Calculated properties

| formula | space group | system | functional | remark | result | observed |
|---|---|---|---|---|---|---|
| C3TiV2 | C2/m | - | PBEsol+DMFT at 600 K with a fixed double counting, paramagnetic | - | paramagnet's gap by DMFT 0.0 eV; mass enhancement by DMFT 1.17; electronic heat capacity coefficient γ by DMFT, per formula unit 8.0 mJ/(mol K²); largest instantaneous local moment along one axis by DMFT 1.73 μB; paramagnet's largest lasting local moment along one axis by DMFT 0.13 μB | - |
| TlPmMo2O8 | P4/nnc | - | DFT (r2SCAN) | - | electron mass (in the ab plane) 1.5 m_e; electron mass (along c) 1.6 m_e | - |
| N2TiW | P4/mmm | - | DFT (r2SCAN) | - | electrons per atom (filled shells, Ti 3d) 2.6; band centre from the Fermi level (filled shells, Ti 3d) -3.99 eV; electrons per atom (filled shells, W 5d) 4.2; band centre from the Fermi level (filled shells, W 5d) -4.72 eV; electrons per atom (filled shells, N 2p) 4.2; band centre from the Fermi level (filled shells, N 2p) -6.66 eV | - |
| Ca4Mg5Y | P4/mmm | - | DFT (r2SCAN) | - | formation energy -0.08 eV per atom | - |
| ZnBeTe2 | I-42d | - | hybrid DFT (HSE06) | - | volume 25.4 Å³ per atom | - |
| perovskite MgGeO3 | Pnma | - | hybrid DFT (HSE06) | - | net magnetic moment 0.00 μB per atom | - |
| Nb4GeB | P4/mcc | - | DFT (r2SCAN) | - | field gradient Vzz (Nb) 2.46 ×10²¹ V/m²; field gradient's asymmetry (Nb) 0.65; quadrupole coupling size (Nb) 19.1 MHz; highest NQR line (Nb) 3.07 MHz; field gradient Vzz (Ge) 12.5 ×10²¹ V/m²; field gradient's asymmetry (Ge) 0.00 | - |
| Y8Ge3TeSe4 | R-3m | - | r2SCAN+rVV10 | - | mean Bader charge (Y) 1.74 e; mean Bader charge (Ge) -2.12 e; mean Bader charge (Te) -1.48 e; mean Bader charge (Se) -1.52 e | - |
| K2Te4TiU | P2/m | - | r2SCAN+rVV10 | - | sizes of spin moments (with spin-orbit coupling, U) 2.35 μB; sizes of spin moments (with spin-orbit coupling, Ti) 1.34 μB; net spin moment (with spin-orbit coupling) 3.91 μB per formula unit | - |
| orthorhombic KNbO3(100)/rhombohedral RbHoO2(0001) interface | - | - | r2SCAN+rVV10 with HSE06 band edges | 4f levels left out | valence offset (film less substrate) -2.05 eV; conduction offset (film less substrate) -3.82 eV | - |
| N2SiSr | P21/c | at 300 K | DFT (r2SCAN) | - | cubic forces at classical thermal displacements percent of harmonic 13; four phonon percent of heat carrying phonons scattering 10; tunnelling percent of conductivity 9 | - |
| Ba2MgSr5 | Pbam | - | DFT (r2SCAN) | - | formation energy 0.00 eV per atom | - |
| groatite (CaH2Mn2NaO12P3) | - | - | r2SCAN+U | - | net magnetic moment 0.00 μB per atom | - |
| ferroelectric LiTaO3 | R3c | Al substituting for Li, 1 in 8 | hybrid DFT (HSE06) | doubtful: the moment doesn't fit the electron count, so bands are partly filled on this k-mesh | computed widest gap near the Fermi level 4.956 eV; computed gap between filled and empty levels 0.000 eV; net spin moment of the cell 0.750 μB; largest spin moment on one atom 0.193 μB | undoped LiTaO3 (R3c): band gap 4.7 eV |
| Cr6FePt5 | Immm | on the lattice of Cr6FeCo5 | DFT (r2SCAN) | doubtful: a control may not isolate what it is meant to, or may not be quite as described | net magnetic moment 0.42 μB per atom | - |
| BiInSe3 | Cmc21 | electrons in the conduction band | HSE06 + SOC | - | highest power factor over relaxation time (300 K) 5.0 ×10¹⁰ W/(m K² s); highest power factor over relaxation time (600 K) 18 ×10¹⁰ W/(m K² s); highest power factor over relaxation time (900 K) 35 ×10¹⁰ W/(m K² s) | - |